DFT results

Calculations on CB electrons in tetragonal Ca2ZnSbN in P4/mmm, #123 with r²SCAN+SOC (remark: The undoped crystal's own electrons and holes change the coefficient by 10 μV/K or more up to 10²⁰ per cm³ at 300 K, up to 10²⁰ at 600 K and up to 10²¹ at 900 K, and the second set's often at heavier doping and lower temperature too. Those values, of which some even have their sign reversed, hang on the overlap, and on giving electrons and holes the same relaxation time. r2SCAN can close a real gap. HSE06 gives these bands no gap) yield a Seebeck coefficient at 900 K (doping 1e+18 per cm³) of 23 μV/K, a Seebeck coefficient at 900 K (doping 1e+19 per cm³) of 23 μV/K, a Seebeck coefficient at 900 K (doping 1e+20 per cm³) of 19 μV/K and a Seebeck coefficient at 900 K (doping 1e+21 per cm³) of -44 μV/K.

Calculations on a neutral Mg monovacancy in chalcopyrite magnesium silicon phosphide (Mg-rich) with r2SCAN yield a unrelaxed formation energy of 4.49 eV and a change of net moment of 0.0 μB.

Calculations on cubic MgTiCuZn in F-43m, #216 (+2% biaxial strain in the (110) plane) with HSE06 (remark: without LO-TO splitting) yield a highest zone-center phonon frequency of 286 cm⁻¹.

Calculations on Sc4Mg3Co2 in P2/m with r2SCAN yield an electrons outside the atoms per formula unit of 0.04.

With r2SCAN, we obtain for Cs3Bi3S3Te2Se in Cm a calculated band gap of 1.50 eV.

Calculations on monoclinic C2H8I2N4S2 in C2/c, #15 with r²SCAN+rVV10 yield an elastic constant (C11) of 17.7 GPa, an elastic constant (C12) of 9.4 GPa, an elastic constant (C13) of 10.7 GPa, an elastic constant (C22) of 19.8 GPa, an elastic constant (C23) of 13.8 GPa and an elastic constant (C33) of 41.9 GPa.

Calculations on a W monovacancy in double perovskite strontium magnesium tungstate in I4/m, #87 with r²SCAN with HSE06 band edges yield a unpaired electrons (charge +4) of 2, a unpaired electrons (charge +3) of 1, a unpaired electrons (charge +1) of 1, a unpaired electrons (charge 0) of 0.00 and a unpaired electrons (charge -2) of 0.00.

With r²SCAN+rVV10, we obtain for monoclinic Cs3CePu2S6 in C2/m, #12 an electrons per atom (filled shells, Cs 5p) of 5.9, a band centre from the valence band top (filled shells, Cs 5p) of -9.70 eV, an electrons per atom (filled shells, Ce 5d) of 1.7, an electrons per atom (filled shells, Ce 4f) of 1.2, a band centre from the valence band top (filled shells, Ce 4f) of -0.26 eV and an electrons per atom (filled shells, Pu 6d) of 2.0.

With r²SCAN+rVV10, we obtain for K3SmAs2S8 in C2/c (remark: 4f levels left out) an energy above hull of 0.0 meV/atom and a density of 2.96 g/cm³.

Calculations on orthorhombic SrYAgSe2S in Cmcm, #63 (at 300 K) with r2SCAN yield a lattice thermal conductivity within one 100 nm grain (a) of 1.8 W/(m K), a lattice thermal conductivity within one 100 nm grain (b) of 0.72 W/(m K) and a lattice thermal conductivity within one 100 nm grain (c) of 1.1 W/(m K).

Calculations on tetragonal La2AuAl7 in P-4m2, #115 with r2SCAN yield a plasma frequency of 2.12 eV, a rms Fermi velocity of 3.90 ×10⁵ m/s, a resistivity times mean free path of 47.0 ×10⁻¹⁶ Ω m², a lowest plasma frequency of 1.73 eV, a highest plasma frequency of 2.29 eV and a resistivity times mean free path along best axis of 40.8 ×10⁻¹⁶ Ω m².

With r²SCANh, we obtain for BaTeP2O8 in C2/m a calculated band gap of 4.22 eV.